KMgGeP₂ [#12] by r²SCAN+rVV10 => net magnetic moment 0.00 μB per atom
BaLaTi₂O₆ [#123] by r²SCAN (remark: the magnetic order is undecided) => net magnetic moment 0.04 μB per atom
Eu₃Rh₈B₆ [#69] by r²SCAN => net magnetic moment 1.19 μB per atom
rock salt YAs by r²SCAN+rVV10 => net magnetic moment 0.00 μB per atom
K3OBr [Pm-3m] by vdW-DF-cx => net magnetic moment 0.00 μB per atom
Ir₂CdB₂ [#139] by r²SCAN => net magnetic moment 0.00 μB per atom
Ba₂CoOsO₆ [#12] by r²SCAN (remark: the magnetic order is undecided) => net magnetic moment 0.00 μB per atom
SbPS₄ [#5] by r²SCAN+D4 => net magnetic moment 0.00 μB per atom
Ba(NO₂)I [#62] by r²SCAN+rVV10 => net magnetic moment 0.00 μB per atom
KSeO2F [P21/m] by HSE => net magnetic moment 0.00 μB per atom
SrScO(BO₃) [#62] by r²SCAN => net magnetic moment 0.00 μB per atom
La₄CuO₇ [#12] by r²SCAN => net magnetic moment 0.00 μB per atom
ReI₂Cl₂ [#43] by r²SCAN+rVV10 => net magnetic moment 0.00 μB per atom
Mg2PI [R-3m] by r²SCAN+rVV10 => net magnetic moment 0.00 μB per atom
Li4Ag2Te3 [P-3m1] by GGA-PBEsol => net magnetic moment 0.00 μB per atom
FeCoB₂ [#26], (010) face, 3.9 Å thick film by GGA-PBEsol => net magnetic moment 0.78 μB per atom